First-principles data

When Ca2CuSn6 (Amm2) is calculated with r2SCAN meta-GGA, the 44 component of the elastic stiffness tensor in Voigt notation is 25.7 GPa, the 55 component of the elastic stiffness tensor in Voigt notation is 22.2 GPa and the 66 component of the elastic stiffness tensor in Voigt notation is 38.5 GPa.
We ran r2SCAN+rVV10 with HSE06 band edges on bcc Ta (110)/β-BeO₂H₂ (001), coincidence cell 3 (remark: this method failed a lab check: a barrier's change between two metals on one substrate) and found that its electron barrier height is 2.54 eV and its hole barrier height is 5.06 eV.
When Cu₃PdBr₈ (#12) is calculated with HSE06 hybrid DFT, the maximum magnitude of the atomic-sphere moment μ(Cu) is 0.57 μB and the maximum magnitude of the atomic-sphere moment μ(Br) is 0.15 μB.
We ran r2SCAN+rVV10 on ScGe₃Te₆ (#11) and found that its mean Sc Bader volume is 12.2 Å3, its mean Ge Bader volume is 21.4 Å3 and its mean Te Bader volume is 35.9 Å3.
We ran r2SCAN meta-GGA on the (010) surface of CdHg4SSe4 (Imm2) (6.5 Å film) and found that its surface ionization energy is 5.48 eV.
We ran HSE06 hybrid DFT on BaPdH₆ (#166) and found that its lowest Γ-point phonon frequency excluding acoustic modes (imaginary reported as negative) is 76.52 cm⁻¹.
We ran r2SCAN meta-GGA on V₂FePt₃ (#65) and found that its density of states at the Fermi level is 0.59 per eV per atom.
When Lu₂GeO₅ (#62) (at 300 K) is calculated with r2SCAN meta-GGA, the lattice contribution to the thermal conductivity is 9.0 W/m·K, the lattice thermal conductivity without isotope scattering is 9.0 W/m·K, the polycrystalline lattice thermal conductivity (100 nm grain size) is 4.6 W/m·K, the thermal diffusivity due to phonons is 3.5 mm²/s, the CV is 2.55 MJ/(m³ K) and the anharmonic phonon linewidth as a percentage of phonon frequency (weighted by heat capacity) is 2.1.
When Ta₄CuSi (#97) is calculated with r2SCAN meta-GGA, the Fermi-level DOS projected onto Ta 5d orbitals (per eV per Ta atom) is 0.65, the Fermi-level DOS projected onto Cu 3d orbitals (per eV per Cu atom) is 0.18 and the Fermi-level DOS projected onto Si 3p orbitals (per eV per Si atom) is 0.066.
When the MgB₂/GaN (0001) interface is calculated with r2SCAN with HSE06 band edges (remark: this method failed its lab check), the electron barrier height is 1.61 eV and the hole barrier height is 1.54 eV.
When TiNb₂In₂ (#166) is calculated with r2SCAN meta-GGA, the volume is 19.1 Å3/atom.
We ran r2SCAN meta-GGA on a (112) slab of FePd₆Au (#123) and found that its vacuum work function is 5.04 eV.
We ran r2SCAN meta-GGA on Mg₂ZrNi₄Ge (#123) and found that its density of electronic states g(E) within roughly 0.2 eV on either side of the Fermi level is 0.569 states/eV per atom.
We ran r2SCAN meta-GGA on Ni7GaP2 (I4/mmm) and found that its electric field gradient Vzz at Ga is -1.36 ×10²¹ V/m², its quadrupole asymmetry parameter for gallium is 0.00, its magnitude of CQ(Ga) is 5.61 MHz, its highest Ga NQR frequency is 2.80 MHz, its electric field gradient Vzz at P is 0.67 ×10²¹ V/m² and its quadrupole asymmetry parameter for phosphorus is 0.00.
When GaAlNSb (Cc) is calculated with evGW0@r2SCAN, the calculated band gap is 1.30 eV.
When Gd3AuO6 (P-1) is calculated with r2SCAN meta-GGA, the Gd root mean square displacement (1D RMSD) at 298 K is 0.085 Å, the Au root mean square displacement (1D RMSD) at 298 K is 0.063 Å and the O root mean square displacement (1D RMSD) at 298 K is 0.089 Å.